Simulation summary

r2SCAN+rVV10 predicts that Nb₂SnS₆ in C2/m, #12 has a density of 4.301 g/cm³, a mean distance to the nearest neighbour of 2.496 Å, a lattice constant a of 15.82 Å, a lattice constant b of 3.474 Å, a lattice constant c of 7.220 Å and a β of the conventional cell of 104.8 °.

r2SCAN predicts that Ba₃BiN₆ in Pm3̄, #200 has a density of 3.74 g/cm³, an energy above competing phases of 195 meV/atom, a cohesive energy of 4.15 eV/atom and a states at Fermi level of 0.60 per eV per atom.

r2SCAN+U+rVV10 gives BiCuNi2O6 in R3 a density of 7.58 g/cm³ and an energy above competing phases of 26 meV/atom.

r2SCAN+rVV10 predicts that LaCo₂B₂ in I4/mmm, #139 has a density of 7.08 g/cm³, an energy above competing phases of -50 meV/atom, a cohesive energy of 5.80 eV/atom and a states at Fermi level of 0.40 per eV per atom.

r2SCAN predicts that MgTi₃₅ in P6̄m2, #187 has a density of 4.51 g/cm³, an energy above competing phases of 37 meV/atom, a cohesive energy of 4.57 eV/atom and a states at Fermi level of 0.82 per eV per atom.

r2SCAN+rVV10 predicts that amorphous silver-indium-selenium-sulfur (22 at.% Ag, 12 at.% In, 28 at.% Se and 38 at.% S) (remark: a learned potential made the glass) has a density of 5.113 g/cm³, a Young's modulus of 32.781 GPa, a mean coordination of 3.787, a mean bond length of 2.572 Å and a formation energy of -0.138 eV/atom.

r2SCAN predicts that Y₄Zn₃Al in Pmmm, #47 has a density of 5.25 g/cm³, an energy above competing phases of 5 meV/atom, a cohesive energy of 3.47 eV/atom and a states at Fermi level of 0.74 per eV per atom.

r2SCAN predicts that Hf2ZrGe2 in P4/mbm has a density of 10.38 g/cm³, an energy above competing phases of 29 meV/atom, a cohesive energy of 6.02 eV/atom and a states at Fermi level of 0.68 per eV per atom.

r2SCAN gives vanadium digermanide (VGe₂) in I4/mmm, #139 a density of 7.502 g/cm³, a mean distance to the nearest neighbour of 2.638 Å, a lattice constant a of 3.259 Å, a lattice constant c of 8.177 Å and a mean distance from V to its 10 nearest neighbours of 2.677 Å.

HSE06 gives FrOsF₆ in R3̄m, #166 a density of 5.282 g/cm³, a mean distance to the nearest neighbour of 2.053 Å, a lattice constant a of 8.266 Å, a lattice constant c of 8.403 Å and a mean distance from the Os site to its 6 nearest neighbours of 1.880 Å.

r2SCAN gives Sr3PtTe4 in P21/m a density of 5.88 g/cm³, an energy above competing phases of 52 meV/atom, a cohesive energy of 4.09 eV/atom and a states at Fermi level of 0.11 per eV per atom.

r2SCAN gives K₃NaBe₂F₈ in P3̄m1, #164 a density of 2.68 g/cm³, an energy above competing phases of -3 meV/atom and a cohesive energy of 4.61 eV/atom.

r2SCAN gives Co₉B in Cmcm, #63 a density of 8.67 g/cm³, a cohesive energy of 4.90 eV/atom and a states at Fermi level of 0.79 per eV per atom.

vdW-DF-cx gives carbon disulfide (CS₂) in P4₂/nmc, #137 a density of 2.81 g/cm³ and an energy above competing phases of 667 meV/atom. As measured, CS2 (Cmce) has a density of 1.554 g/cm³.

r2SCAN+rVV10 gives BaZnSnS₄ in Ama2, #40 a density of 4.01 g/cm³, an energy above competing phases of 17 meV/atom and a cohesive energy of 4.05 eV/atom. In the lab, BaZnSnS4 (orthorhombic, Fdd2) shows a density of 3.84 g/cm³ (directly measured, not X-ray).

r2SCAN+rVV10 gives a-Si₂₆.₅Al₁₃.₆O₃₂.₉N₂₇ (remark: a learned potential made the glass) a density of 2.91 g/cm³.